DFT results

## ZrTiSi<sub>2</sub> (#26)
DFT-PBEsol results
cell volume V: 128.2 Å³
number of atoms in the cell: 8

## Mg<sub>2</sub>CdZn<sub>5</sub>Se<sub>8</sub> (#160)
PET-OMat-S (machine-learned potential) results
volume of the conventional unit cell (hexagonal axes): 1210 Å³
number of formula units Z: 3

## GdAgAl<sub>4</sub>Ge<sub>2</sub> (#166)
SevenNet-l3i5 (machine-learned potential) results
volume of the unit cell (hexagonal axes, 24 atoms): 488.7 Å³
volume per atom: 20.36 Å³

## Mg<sub>2</sub>Zn<sub>3</sub>Se<sub>5</sub> (#119)
DFT-r2SCAN results
conventional cell volume: 482.5 Å³
number of formula units Z: 2

## GaAl<sub>4</sub>PAs<sub>4</sub> (#44)
DFT-PBEsol results
unit cell volume: 445.8 Å³
number of atoms in the cell: 20

## SiGe (#166)
r²SCAN+SOC results
cell volume (hexagonal axes): 513.8 Å³
number of formula units Z: 12

## In<sub>4</sub>AlAsSb<sub>4</sub> (#160)
DFT-HSE06 results
volume of the conventional unit cell (hexagonal axes): 976.4 Å³
number of formula units Z: 3
volume per atom: 32.55 Å³

## Ni<sub>16</sub>Ge<sub>15</sub>Sb (#6)
DFT-r2SCAN results
cell volume V (32 atoms): 433.9 Å³

## MoRu<sub>7</sub> (#35)
DFT-r2SCAN results
conventional cell volume (16 atoms): 219.8 Å³

## Ga4N3P (P-6m2)
PBE+D3(BJ) results
cell volume: 140.6 Å³
number of formula units Z: 1

## PdZn2 (P-3m1)
DFT (LDA) results
cell volume V (3 atoms): 41.36 Å³
volume per atom: 13.79 Å³

## Ca<sub>2</sub>Cu<sub>2</sub>BiAs (#187)
r²SCAN+D3(BJ) results
unit-cell volume: 130.8 Å³
number of formula units Z: 1
volume per atom: 21.80 Å³

## PbSn<sub>5</sub>S<sub>6</sub> (#12)
PET-MAD-S 1.6 (machine-learned potential) results
volume of the conventional unit cell: 603.4 Å³
number of atoms in the cell: 24
volume per atom: 25.14 Å³

## Ca<sub>2</sub>MgZn<sub>3</sub>Sn<sub>4</sub> (#115)
DFT-r2SCAN results
unit cell volume: 240.9 Å³
number of formula units Z: 1
volume per atom: 24.09 Å³

## cubic antiperovskite Sr<sub>3</sub>PbO
DFT-PBEsol results
volume of the conventional unit cell (5 atoms): 134.5 Å³

## HfNbRu<sub>2</sub> (#51)
DFT-r2SCAN results
volume of the unit cell: 130.4 Å³
number of formula units Z: 2

## Na3AlSiSe (Ima2)
DFT-PBEsol results
unit cell volume (Z = 4): 588.4 Å³

## ScRh4CuAl2 (P4/mmm)
DFT-r2SCAN results
cell volume V (8 atoms): 110.6 Å³
volume per atom: 13.82 Å³

## Pb2Cd2S3Se (Pmm2)
WC results
unit cell volume: 241.7 Å³
number of atoms in the cell: 8

## ScGe<sub>2</sub>TaO<sub>8</sub> (#82)
PET-MAD-S 1.6 (machine-learned potential) results
volume of the conventional unit cell: 239.7 Å³
number of atoms in the cell: 24
volume per atom: 9.987 Å³

## Ga5PSb4 (R3m)
DFT-HSE06 results
volume of the conventional unit cell (hexagonal axes): 815.2 Å³
number of formula units Z: 3

## Ag<sub>2</sub>SrSnCl<sub>6</sub> (#146)
WC results
conventional cell volume (hexagonal axes, Z = 3): 807.3 Å³
volume per atom: 26.91 Å³

## 4H-SnS2 (P63mc)
SevenNet-l3i5+D3(BJ) (machine-learned potential) results
unit-cell volume: 137.3 Å³
number of formula units Z: 2
volume per atom: 22.88 Å³

## Si<sub>2</sub>GeO<sub>6</sub> (#21)
SevenNet-0 (machine-learned potential) results
unit-cell volume (18 atoms): 268.1 Å³

## PbHg<sub>4</sub>S<sub>3</sub>Se<sub>2</sub> (#12)
DFT-r2SCAN results
unit cell volume (20 atoms): 463.6 Å³

## HfGeCSi (#156)
PET-OMAD-S (machine-learned potential) results
unit cell volume (Z = 1): 70.95 Å³

## MgZn2O3 (I-4m2)
rigid-ion Morse (force field) results
cell volume V: 141.7 Å³
number of formula units Z: 2

## Zr<sub>2</sub>Mn<sub>2</sub>FeAl (#63)
DFT-r2SCAN results
unit-cell volume (24 atoms): 395.0 Å³

## Sn3S (R-3c)
HSE12s+SOC results
unit cell volume (hexagonal axes, 24 atoms): 621.4 Å³

## Ba<sub>4</sub>Pt<sub>2</sub>Bi<sub>5</sub> (#10)
r²SCAN+rVV10 results
conventional cell volume (11 atoms): 376.0 Å³
volume per atom: 34.18 Å³

## AuGaS2 (R-3m)
DFT-r2SCAN results
cell volume (hexagonal axes): 241.6 Å³
number of atoms in the cell: 12
volume per atom: 20.14 Å³

## Bi2RuFeO6 (R3)
MACE-MPA-0 (machine-learned potential) results
unit-cell volume (hexagonal axes, Z = 3): 389.8 Å³